A N vacancy adjacent to Mg at the B position (V_{N}–Mg_{B}) in h-boron nitride [P6₃/mmc] was studied in HSE06 (remark: shallow levels aren't counted), where its max. stable charge state equals 1 e and its lowest stable charge state equals -2 e.
Within HSE06, Zr on Si's site next to interstitial H in α-quartz SiO2 [P3221] (remark: shallow levels aren't counted) is found to have a max. stable charge state of 1 e and a lowest stable charge state of -1 e.
Zr at the Al position adjacent to Y at the Al position (Zr_{Al}–Y_{Al}) in aluminium nitride was studied in HSE06 (remark: shallow levels aren't counted), where its max. stable charge state equals 1 e and its lowest stable charge state equals -1 e.
A F interstitial defect adjacent to Cl at the C position (Fᵢ–Cl_{C}) in 4H-carborundum was studied in HSE06 (remark: shallow levels aren't counted), where its max. stable charge state equals 2 e and its lowest stable charge state equals -1 e.
Within HSE06, Fe at the Ga position adjacent to Be at the Ga position (Fe_{Ga}–Be_{Ga}) in gallium mononitride (remark: shallow levels aren't counted) is found to have a max. stable charge state of 1 e and a lowest stable charge state of -2 e.
O at the N position adjacent to Al at the Si position (O_{N}–Al_{Si}) in beta-trisilicon tetranitride [P6₃/m] was studied in HSE06 (remark: shallow levels aren't counted), where its max. stable charge state equals 0 e.
Within HSE06, a substitutional N impurity (N_{Si}) in elemental silicon (remark: shallow levels aren't counted) is found to have a max. stable charge state of 1 e and a lowest stable charge state of -1 e.
The C self-interstitial adjacent to a substitutional Be impurity (Cᵢ–Be_{C}) in carbon [Fd3̄m] was studied in HSE06 (remark: Be_C–C_i(+2) has rearranged away from the named sites; shallow levels aren't counted), where its max. stable charge state equals 2 e.